Calculated properties

formula; symmetry; method; result
γ-Ta2Ba4O9; P63/m; DFT-r2SCAN; "entropy of lattice vibrations at 50 K 57 J/(mol K); entropy of lattice vibrations at 100 K 150 J/(mol K); entropy of lattice vibrations at 200 K 303 J/(mol K); entropy of lattice vibrations at 298 K 418 J/(mol K); entropy of lattice vibrations at 600 K 652 J/(mol K); entropy of lattice vibrations at 1000 K 837 J/(mol K)"
Pa2FePbO8; I-4; DFT-r2SCAN; "energy above the convex hull 104 meV atom⁻¹; cohesive energy E_c 6.32 eV atom⁻¹; Fermi-level density of states 0.26 per eV per atom; bare electronic specific heat coefficient γ 7.2 mJ/(mol K²); ρ 9.09 g/cm3; ΔH_f (incl. SOC) -2.732 eV atom⁻¹"